DFT-r2SCAN run on tetragonal Ca2ScRh5B2 (P4/mbm) finished: interband imaginary permittivity ε″ at 3 eV = 9.7, interband imaginary permittivity ε″ at 5 eV = 9.2
r²SCAN+rVV10 run on rhombohedral Ba3MnPuS6 (R-3c) finished: density of states at the Fermi level = 0.38 per eV per atom
DFT-HSE06 run on rhombohedral TlTbTe2 (R-3m) finished: thermoelectric power of the undoped crystal at 600 K with density-of-states scattering = 758 μV K⁻¹, thermoelectric power of the undoped crystal at 900 K with density-of-states scattering = 501 μV K⁻¹
DFT-r2SCAN run on cubic Rb2YOsO6 (Fm-3m) finished: principal component of the electric field gradient at the rubidium site = 0.02 ×10²¹ V/m², principal component of the electric field gradient at the yttrium site = -0.03 ×10²¹ V/m², principal component of the electric field gradient at the oxygen site = 4.05 ×10²¹ V/m², EFG asymmetry (O) = 0.03, unsigned quadrupole coupling constant (QCC) of O = 2.51 MHz, highest O NQR frequency = 0.752 MHz
r²SCAN+rVV10 run on WO2Br2 (Cc) finished: E_hull = 0.0 meV per atom, cohesive energy = 4.97 eV atom⁻¹, calculated density = 5.63 g/cc, spin-orbit-corrected formation energy per atom = -1.548 eV atom⁻¹; vs measured: WO2Br2 (phase not stated): formation enthalpy -170.3 kcal/mol, or -1.477 eV/atom (298 K)
r²SCAN+rVV10 run on trigonal LaYCu2O4 (P-3m1) (remark: doubtful: it includes the strain energy of another functional's geometry) finished: formation energy = -2.6 eV atom⁻¹
DFT-r2SCAN run on IrPSe (Pbca) finished: principal component of the electric field gradient at the phosphorus site = 10.0 ×10²¹ V/m², EFG asymmetry (P) = 0.05, principal component of the electric field gradient at the selenium site = 13.6 ×10²¹ V/m², EFG asymmetry (Se) = 0.23
PET-OMAD-S (machine-learned potential) run on monoclinic Y4SnGeSe2 (P2/m) finished: lowest zone-center optical phonon frequency (negative if imaginary) = 74.88 cm-1
r²SCAN+rVV10 run on monoclinic C10H8AuCl2N3O3 (C2/c) finished: electron effective mass along [101] = 2.2 m₀
DFT-r2SCAN run on triclinic Sn3WO6 (P1) finished: compression modulus = 40 GPa
r²SCAN+rVV10 run on C8H5F3N2 (P32) finished: stiffness coefficient c15 = 0.7 GPa
DD-RSH-CAM run on monoclinic Ba2TiOF6 (Cc), fluorine vacancy, Wyckoff position 4a (0.32, 0.46, 0.05) (remark: further charges may be stable) finished: (+/0) defect level above the top of the valence band = 5.83 eV
HSE06+D3 run on orthorhombic GaSCl (Amm2), +1.5% equibiaxial strain in (001) finished: V/N = 29 Å³ per atom
WC run on monoclinic La3FeAu(010) (C2/m), 3.8 Å thick film finished: N(E) within ~0.2 eV of EF = 0.902 states/eV per atom, maximum local spin moment = 0.001 μB
DFT-r2SCAN run on tetragonal Ag8Zn4Bi (I4/mmm) finished: λ at the reflectance dip = 690 nm, reflectivity at the dip = 62 %
DFT-r2SCAN run on GdInO2 (P-1) finished: formation energy = -2.6 eV atom⁻¹